Calculated properties

Calculations on ErCr2Si2 [I4/mmm] with DFT-r2SCAN (remark: metallic, and in good metals electrons carry most of the heat) yield a B/G ratio of 1.49, a longitudinal wave speed c_L of 5.49 km s⁻¹, a speed of sound (transverse waves) of 3.27 km s⁻¹, a v_m of 3.62 km s⁻¹, a Debye temperature of 422 K and a minimum lattice contribution to the thermal conductivity of 1.0 W m⁻¹ K⁻¹.
Calculations on Ti2Sn [P63/mmc] with DFT-r2SCAN (remark: metallic, and in good metals electrons carry most of the heat) yield a B/G ratio of 1.82, a longitudinal wave speed c_L of 5.69 km s⁻¹, a speed of sound (transverse waves) of 3.20 km s⁻¹, a v_m of 3.56 km s⁻¹, a Debye temperature of 404 K and a minimum lattice contribution to the thermal conductivity of 0.97 W m⁻¹ K⁻¹.
With DFT-r2SCAN, we obtain for Pd5Au2Al [I4/mmm] (remark: metallic, and in good metals electrons carry most of the heat) a B/G ratio of 4.19, a longitudinal wave speed c_L of 4.23 km s⁻¹, a speed of sound (transverse waves) of 1.80 km s⁻¹, a v_m of 2.03 km s⁻¹, a Debye temperature of 244 K and a minimum lattice contribution to the thermal conductivity of 0.71 W m⁻¹ K⁻¹.
Calculations on Au10In3 [P63/m, no. 176] with DFT-r2SCAN (remark: metallic, and in good metals electrons carry most of the heat) yield a B/G ratio of 7.24, a longitudinal wave speed c_L of 3.11 km s⁻¹, a speed of sound (transverse waves) of 1.06 km s⁻¹, a v_m of 1.21 km s⁻¹, a Debye temperature of 136 K and a minimum lattice contribution to the thermal conductivity of 0.42 W m⁻¹ K⁻¹.
Calculations on LaBi3 [I4/mmm] with r2SCAN+rVV10 (remark: metallic, and in good metals electrons carry most of the heat) yield a B/G ratio of 4.97, a longitudinal wave speed c_L of 2.66 km s⁻¹, a speed of sound (transverse waves) of 1.06 km s⁻¹, a v_m of 1.20 km s⁻¹, a Debye temperature of 114 K and a minimum lattice contribution to the thermal conductivity of 0.27 W m⁻¹ K⁻¹.
Calculations on K2Zn3(SeO3)4 [C2/c, no. 15] with DFT-r2SCAN yield a B/G ratio of 2.46, a longitudinal wave speed c_L of 3.55 km s⁻¹, a speed of sound (transverse waves) of 1.83 km s⁻¹, a v_m of 2.04 km s⁻¹, a Debye temperature of 241 K and a minimum lattice contribution to the thermal conductivity of 0.63 W m⁻¹ K⁻¹.
With DFT-r2SCAN, we obtain for EuB4O7 [Pmn21] a B/G ratio of 1.25, a longitudinal wave speed c_L of 8.16 km s⁻¹, a speed of sound (transverse waves) of 5.08 km s⁻¹, a v_m of 5.59 km s⁻¹, a Debye temperature of 820 K and a minimum lattice contribution to the thermal conductivity of 2.5 W m⁻¹ K⁻¹.
Calculations on GdMg2Ag [Fm-3m, no. 225] with DFT-r2SCAN (remark: metallic, and in good metals electrons carry most of the heat) yield a B/G ratio of 2.36, a longitudinal wave speed c_L of 3.64 km s⁻¹, a speed of sound (transverse waves) of 1.89 km s⁻¹, a v_m of 2.12 km s⁻¹, a Debye temperature of 225 K and a minimum lattice contribution to the thermal conductivity of 0.53 W m⁻¹ K⁻¹.
Calculations on Y2MgTe4 [Fd-3m, no. 227] with r2SCAN+rVV10 yield a B/G ratio of 3.08, a longitudinal wave speed c_L of 3.63 km s⁻¹, a speed of sound (transverse waves) of 1.73 km s⁻¹, a v_m of 1.94 km s⁻¹, a Debye temperature of 177 K and a minimum lattice contribution to the thermal conductivity of 0.37 W m⁻¹ K⁻¹.
With DFT-r2SCAN, we obtain for Ti6AuAl5 [P2/m, no. 10] (remark: metallic, and in good metals electrons carry most of the heat) a B/G ratio of 1.59, a longitudinal wave speed c_L of 6.51 km s⁻¹, a speed of sound (transverse waves) of 3.81 km s⁻¹, a v_m of 4.23 km s⁻¹, a Debye temperature of 497 K and a minimum lattice contribution to the thermal conductivity of 1.2 W m⁻¹ K⁻¹.
With DFT-r2SCAN, we obtain for BaYPt2Zn2 [P-3m1, no. 164] (remark: metallic, and in good metals electrons carry most of the heat) a B/G ratio of 3.93, a longitudinal wave speed c_L of 3.27 km s⁻¹, a speed of sound (transverse waves) of 1.43 km s⁻¹, a v_m of 1.61 km s⁻¹, a Debye temperature of 169 K and a minimum lattice contribution to the thermal conductivity of 0.42 W m⁻¹ K⁻¹.
With DFT-r2SCAN, we obtain for MgPdPtCu [F-43m, no. 216] (remark: metallic, and in good metals electrons carry most of the heat) a B/G ratio of 2.85, a longitudinal wave speed c_L of 4.46 km s⁻¹, a speed of sound (transverse waves) of 2.18 km s⁻¹, a v_m of 2.45 km s⁻¹, a Debye temperature of 301 K and a minimum lattice contribution to the thermal conductivity of 0.83 W m⁻¹ K⁻¹.
With r2SCAN+rVV10, we obtain for Ca(BC4N4)2·3H2O [P-1, no. 2] a B/G ratio of 1.20, a longitudinal wave speed c_L of 3.52 km s⁻¹, a speed of sound (transverse waves) of 2.21 km s⁻¹, a v_m of 2.43 km s⁻¹, a Debye temperature of 304 K and a minimum lattice contribution to the thermal conductivity of 0.78 W m⁻¹ K⁻¹.
With r2SCAN+rVV10, we obtain for ordered Cd0.5Zn0.5Te0.75Se0.25 [C2, no. 5] a B/G ratio of 2.63, a longitudinal wave speed c_L of 3.63 km s⁻¹, a speed of sound (transverse waves) of 1.82 km s⁻¹, a v_m of 2.04 km s⁻¹, a Debye temperature of 197 K and a minimum lattice contribution to the thermal conductivity of 0.42 W m⁻¹ K⁻¹.
With r2SCAN+U, we obtain for RbV(HPO3)2 [Cmc21, no. 36] a B/G ratio of 1.85, a longitudinal wave speed c_L of 5.31 km s⁻¹, a speed of sound (transverse waves) of 2.97 km s⁻¹, a v_m of 3.31 km s⁻¹, a Debye temperature of 417 K and a minimum lattice contribution to the thermal conductivity of 1.1 W m⁻¹ K⁻¹.
Calculations on La3PdAg [P-1, no. 2] with DFT-r2SCAN (remark: metallic, and in good metals electrons carry most of the heat) yield a B/G ratio of 4.08, a longitudinal wave speed c_L of 2.77 km s⁻¹, a speed of sound (transverse waves) of 1.19 km s⁻¹, a v_m of 1.34 km s⁻¹, a Debye temperature of 130 K and a minimum lattice contribution to the thermal conductivity of 0.30 W m⁻¹ K⁻¹.